First-principles data

formula & space group & system & method & result \\
\hline
Sn$_{3}$GeO$_{5}$ & P2$_{1}$, monoclinic & (101) face, outermost layer Sn, subsurface Sn and 2 O, from the bulk band edges & r²SCAN & surface electron affinity 3.15 eV \\
Sc4MgAg3 & Pmmm & - & r²SCAN & volume 20.6 Å³/atom \\